{"compound": "HfNbRuZn", "space_group": "I4/mmm", "method": "DFT-HSE06", "mean atomic volume [Å³/atom]": 16.6}